[DFT-r2SCAN] Na14Mg2O9 (P-3): formation energy relative to the convex hull = 3 meV atom⁻¹, E_coh per atom = 3.37 eV atom⁻¹, calculated density = 2.47 g/cm3
[HSE06+SOC] junction between In0.0625Ga0.9375As0.8125Sb0.1875 and AlAs on a (001) GaAs substrate: E_c(AlAs) - E_c(In0.0625Ga0.9375As0.8125Sb0.1875) = 0.182 eV, E_v(In0.0625Ga0.9375As0.8125Sb0.1875) - E_v(AlAs) = 0.906 eV, theoretical band gap of In0.0625Ga0.9375As0.8125Sb0.1875 = 0.884 eV, theoretical band gap of AlAs = 1.971 eV
[r2SCAN+rVV10] C12H10N2O4S (P-1): density of states effective mass for electrons = 12 mₑ, effective conduction band density of states (300 K) = 1e+21 cm^-3, energy difference between the first and second conduction bands = 0.13 eV, effective mass of holes = 5.1 mₑ, effective hole mass for density of states calculations = 8.3 mₑ, effective density of states in the valence band at room temperature = 5.9e+20 cm^-3
[DFT-r2SCAN] Fe3Ni8 (C2/m): μ_0M_s = 1.41 T, spin polarization at E_F = -66 %
[DFT-r2SCAN] YRuRhB2 (I-4m2): NN Rh–B separation = 2.12 Å, NN Ru–B separation = 2.12 Å, NN Y–Ru separation = 3.05 Å
[DFT-r2SCAN] Ba2Zn3Ga4Sn (P-4m2): total DOS at the Fermi energy calculated with SOC = 0.38 per eV per atom
[r2SCAN+rVV10] Cs4CrS4 (P42/nmc): NN Cr–S separation = 2.19 Å, NN Cs–S separation = 3.50 Å
[DFT-r2SCAN] Sc6FeGa2 (P-62m): volume scaling exponent of the magnetic moment = 0.94, bulk modulus = 73.0 GPa